Simulation summary

When Ir₄Sb₃AsS₄ (R3) is calculated with rSCAN, the computed energy gap is 1.45 eV.
When Ba₆Te₃SCl₂ (C2/m) is calculated with r²SCAN+rVV10, the S 3p orbital occupancy per atom is 5.4, the E_F-referenced center of mass of the occupied S 3p partial DOS is -3.98 eV, the Cl 3p orbital occupancy per atom is 5.8 and the E_F-referenced center of mass of the occupied Cl 3p partial DOS is -6.63 eV.
We ran mBEEF on BaLaCoO4 (I4mm) and found that its mean atomic volume is 14.4 Å3/atom.
When chalcopyrite CuInSe₂ is calculated with r²SCAN, the ε_2^inter(3 eV) is 4.6 and the ε_2^inter(5 eV) is 8.8.
When a-Si-Al-O-N (cation ratio Si:Al = 58:42, N/(N+O) = 0.28) is calculated with r²SCAN+rVV10 (remark: a learned potential made the glass; this method failed its lab check; its conductivities tend to be low), the Allen–Feldman (AF) thermal conductivity at room temperature is 1.19 W/m·K and the α(300 K) is 0.559 mm²/s.
We ran r²SCAN on MnGe₄Se₅ (I4) (remark: has imaginary modes) and found that its softest phonon mode frequency (negative if unstable) is -19 cm^-1, its maximum phonon frequency is 210 cm^-1 and its highest long-wavelength LO phonon frequency ω_LO is 210 cm^-1.
We ran r²SCAN shifted to the HSE06 gap + spin-orbit coupling on Cs₅CuBi₂ (R3̄m) and found that its computed absorption onset relative to the band gap is 0.43 eV, its direct optical absorption onset E_onset at 10 μm⁻¹ is 1.70 eV, its α at 589 nm (direct transitions only) is 24 per μm and its limiting efficiency of a 0.5-micrometre-thick solar cell based on the direct absorption spectrum is 20.0 %.
When LaAl4Si3 (P-3m1) is calculated with r²SCAN, the computed energy gap is 0.00 eV.
When Mo5Ge3 (I4/mcm) is calculated with r²SCAN, the mean E_vac for a set of vacancies is 0.62 eV.
When a Co₂NiAgAl₄(100) slab (Cmmm) (film 9.1 angstroms in thickness) is calculated with r²SCAN, the near-Fermi-level density of states (DOS, window half-width ≈ 0.2 eV) is 0.454 states/eV per atom.
When Zn2Mn3O8 (P63mc) is calculated with HSE06, the computed minimum vertical gap between the valence and conduction bands is 3.04 eV.
When CdPt₂Si₂ (C2/m) is calculated with rev-vdW-DF2, the near-Fermi-level density of states (DOS, window half-width ≈ 0.2 eV) is 0.340 states/eV per atom.
We ran r²SCAN on MoGa₂ (P6₂22) and found that its E_f is -0.02 eV per atom.
We ran PBEsol on In₆NP₄As (R3) (biaxial ε_∥ = -1%, (0001) plane) and found that its lowest ω_opt(Γ) (< 0 if imaginary) is 49.47 cm^-1.
When Zn₂In₃Ga₄ (P1̄) is calculated with r²SCAN, the minimum Zn–Ga interatomic distance is 2.52 angstrom and the minimum In–Ga interatomic distance is 2.86 angstrom.
When MgCrO₃ (P1̄) is calculated with r²SCAN+U, the band-gap shift per unit pressure is -4.1 meV/GPa, the computed band-gap deformation potential dE_g/d ln V is 0.71 eV, the computed slope of the minimum direct gap vs. ln(V/V_0) is 0.70 eV, the fractional change in magnetic moment per fractional change in volume is 0.40 and the hydrostatic bulk modulus is 176 GPa.
When C₁₂H₈Br₂CoN₄ (P1̄) is calculated with r²SCAN+rVV10, the computed slope of the minimum direct gap vs. ln(V/V_0) is 2.09 eV, the fractional change in magnetic moment per fractional change in volume is 0.04 and the hydrostatic bulk modulus is 10.4 GPa.
We ran GW (G0W0 from r²SCAN) on BeB2S4 (I-4) and found that its computed energy gap is 3.78 eV.
We ran PBEsol on Li7Mn5O12 (P2/m) (-3% biaxial strain in the (100) plane, other dimensions held) and found that its net magnetization is 0.50 μ_B/atom.
When NaNiIrO₄ (Imma) is calculated with r²SCAN+U, the density-of-states mass of conduction electrons is 1.1 m_e, the conduction-band effective DOS at room temperature is 2.8e+19 per cm³, the energy offset of the next same-spin conduction band is 0.23 eV, the ΔE from CBM to opposite-spin CBM is 2.38 eV, the hole effective mass is 1.7 m_e and the DOS effective mass m*_DOS (holes) is 6.2 m_e.
We ran r²SCAN on amorphous niobium titanium oxide (Ti/(Nb+Ti) = 0.24) (remark: a learned potential made the glass) and found that its static relative permittivity is 25.035.
We ran PET-OMat-S (machine-learned potential) on NbCr4Mo5 (P4/mmm) and found that its E_f is 0.06 eV per atom.
When Tl₂SrCr₂O₈ (R3̄m) is calculated with HSE06, the computed minimum vertical gap between the valence and conduction bands is 3.59 eV, the computed E_g^SOC is 3.49 eV and the computed direct gap E_g,dir with spin-orbit coupling included is 3.55 eV.
We ran r²SCAN on ordered Y₃SiTe₀.₅S₁.₅ (C2/m) (remark: metallic, and in good metals electrons carry most of the heat) and found that its bulk/shear modulus ratio is 1.52, its longitudinal sound velocity v_L is 5.54 km/s, its shear wave velocity is 3.28 km/s, its average sound velocity is 3.63 km/s, its θ_D is 375 K and its minimum lattice thermal conductivity κ_min is 0.81 W/m·K.